formula	symmetry	theory	result
K6OBr2Cl2	C2/m	r2SCAN+rVV10	magnitude of the Br quadrupole coupling constant 13.7 MHz; highest-frequency Br NQR line 7.65 MHz; Cl-site Vzz 0.92 ×10²¹ V/m²; ηQ(Cl) 0.13; magnitude of the Cl quadrupole coupling constant 1.82 MHz; highest-frequency Cl NQR line 0.912 MHz
NiAuS2	P6_3/mmc	DFT (r2SCAN)	magnitude of the S quadrupole coupling constant 2.77 MHz; highest-frequency S NQR line 1.39 MHz
K2LiMgCl5	Cmc2_1	r2SCAN+rVV10	magnitude of the Mg quadrupole coupling constant 5.75 MHz; highest-frequency Mg NQR line 1.64 MHz
HfZr2Ni2	P4/mbm	DFT (r2SCAN)	magnitude of the Zr quadrupole coupling constant 12.7 MHz; highest-frequency Zr NQR line 3.68 MHz; Ni-site Vzz 4.90 ×10²¹ V/m²; ηQ(Ni) 0.47; magnitude of the Ni quadrupole coupling constant 19.2 MHz; highest-frequency Ni NQR line 9.94 MHz
Ca2NiPd3Sn4	P-4m2	DFT (r2SCAN)	magnitude of the Ni quadrupole coupling constant 0.857 MHz; highest-frequency Ni NQR line 0.429 MHz
Cs2Pd3S4	Fmmm	r2SCAN+rVV10	magnitude of the S quadrupole coupling constant 2.78 MHz; highest-frequency S NQR line 1.41 MHz
Sr2Ru2P2N	C2/m	DFT (r2SCAN)	magnitude of the Ru quadrupole coupling constant 19.4 MHz; highest-frequency Ru NQR line 5.28 MHz; P-site Vzz -2.82 ×10²¹ V/m²; ηQ(P) 0.55; N-site Vzz 1.34 ×10²¹ V/m²; ηQ(N) 0.77
NaCr3Se3	P6_3/m	DFT (r2SCAN)	magnitude of the Cr quadrupole coupling constant 9.64 MHz; highest-frequency Cr NQR line 5.48 MHz; Se-site Vzz -6.11 ×10²¹ V/m²; ηQ(Se) 0.30
ScTi2Te4	C2/m	r2SCAN+rVV10	magnitude of the Ti quadrupole coupling constant 11.7 MHz; highest-frequency Ti NQR line 2.36 MHz
CaIn2Cl6	C2/c	r2SCAN+rVV10	magnitude of the In quadrupole coupling constant 308 MHz; highest-frequency In NQR line 51.1 MHz
MnSc3Hf3N8	R-3m	DFT (r2SCAN)	magnitude of the Sc quadrupole coupling constant 6.20 MHz; highest-frequency Sc NQR line 1.28 MHz; Hf-site Vzz -9.69 ×10²¹ V/m²; ηQ(Hf) 0.32; magnitude of the Hf quadrupole coupling constant 790 MHz; highest-frequency Hf NQR line 168 MHz
La2Pd6B	R-3m	DFT (r2SCAN)	magnitude of the Pd quadrupole coupling constant 172 MHz; highest-frequency Pd NQR line 48.5 MHz; B-site Vzz -0.55 ×10²¹ V/m²; ηQ(B) 0.00; magnitude of the B quadrupole coupling constant 0.542 MHz; highest-frequency B NQR line 0.271 MHz
LiCu2BP2O8(OH)2	C2/c	r2SCAN+U	magnitude of the Cu quadrupole coupling constant 98.4 MHz; highest-frequency Cu NQR line 49.9 MHz; H-site Vzz 3.98 ×10²¹ V/m²; ηQ(H) 0.10; magnitude of the H quadrupole coupling constant 0.275 MHz; highest-frequency H NQR line 0.213 MHz
ScRuCuAl	Pmmm	DFT (r2SCAN)	magnitude of the Ru quadrupole coupling constant 152 MHz; highest-frequency Ru NQR line 45.7 MHz; Cu-site Vzz 2.48 ×10²¹ V/m²; ηQ(Cu) 0.10; magnitude of the Cu quadrupole coupling constant 13.2 MHz; highest-frequency Cu NQR line 6.61 MHz
LaInWO6	P-31c	DFT (r2SCAN)	magnitude of the In quadrupole coupling constant 74.3 MHz; highest-frequency In NQR line 12.4 MHz; W-site Vzz 3.54 ×10²¹ V/m²; ηQ(W) 0.00; O-site Vzz -1.83 ×10²¹ V/m²; ηQ(O) 0.92
KCuFeS2	I-4m2	DFT (r2SCAN)	magnitude of the Cu quadrupole coupling constant 9.15 MHz; highest-frequency Cu NQR line 4.58 MHz; Fe-site Vzz -13.8 ×10²¹ V/m²; ηQ(Fe) 0.12; S-site Vzz 3.07 ×10²¹ V/m²; ηQ(S) 0.22
La4CoSb2	I4/mmm	r2SCAN+rVV10	magnitude of the Sb quadrupole coupling constant 36.0 MHz; highest-frequency Sb NQR line 10.8 MHz
C22H32Cl2Cu2N6O10	P-1	r2SCAN+rVV10	magnitude of the Cl quadrupole coupling constant 0.825 MHz; highest-frequency Cl NQR line 0.429 MHz
K2Ce2VS6	C2/m	r2SCAN+rVV10	magnitude of the V quadrupole coupling constant 2.47 MHz; highest-frequency V NQR line 0.522 MHz
Na2Mn2PdO6	C2/m	r2SCAN+U	magnitude of the Mn quadrupole coupling constant 17.2 MHz; highest-frequency Mn NQR line 5.10 MHz
CaRh2GaGe	P4/nmm	DFT (r2SCAN)	magnitude of the Ga quadrupole coupling constant 5.27 MHz; highest-frequency Ga NQR line 2.64 MHz; Ge-site Vzz -5.34 ×10²¹ V/m²; ηQ(Ge) 0.00; magnitude of the Ge quadrupole coupling constant 25.3 MHz; highest-frequency Ge NQR line 4.22 MHz
Hf2TiAl3	P6_3/mmc	DFT (r2SCAN)	magnitude of the Ti quadrupole coupling constant 20.8 MHz; highest-frequency Ti NQR line 4.46 MHz; Al-site Vzz -2.12 ×10²¹ V/m²; ηQ(Al) 0.65; magnitude of the Al quadrupole coupling constant 7.53 MHz; highest-frequency Al NQR line 2.11 MHz
ScHf2Co4Si4	Immm	DFT (r2SCAN)	magnitude of the Hf quadrupole coupling constant 734 MHz; highest-frequency Hf NQR line 142 MHz; Co-site Vzz -4.55 ×10²¹ V/m²; ηQ(Co) 0.35; magnitude of the Co quadrupole coupling constant 46.2 MHz; highest-frequency Co NQR line 9.77 MHz
RbZnSbBr6	P312	r2SCAN+rVV10	magnitude of the Zn quadrupole coupling constant 0.888 MHz; highest-frequency Zn NQR line 0.266 MHz; Sb-site Vzz -0.29 ×10²¹ V/m²; ηQ(Sb) 0.00; magnitude of the Sb quadrupole coupling constant 3.77 MHz; highest-frequency Sb NQR line 1.13 MHz